Computed values

## ClPoRh [C2/m, no. 12]
r2SCAN+rVV10 results
energy above the convex hull: 0.0 meV/atom
cohesive energy E$_c$: 3.78 eV atom⁻¹
mass density: 7.95 g/cm3
DFT+SOC formation energy: -0.529 eV atom⁻¹

## C20H28CuN10O8 [P-1]
r2SCAN+rVV10 shifted to the HSE06 gap results
589 nm refractive index along an indicatrix axis inclined at 27° to a: 1.60
refractive index n for 589 nm light polarised almost normal to the a–b plane: 1.66
principal refractive index at 589 nm (4° from b): 1.73

## CaHfZn [P4/nmm, no. 129]
r2SCAN meta-GGA results
cohesive energy with SOC: 3.31 eV atom⁻¹

## GeLiOsTa [F$\bar{4}$3m, no. 216], cell parameters taken from LiTaOsSi
SCAN results
calculated energy gap: 0.67 eV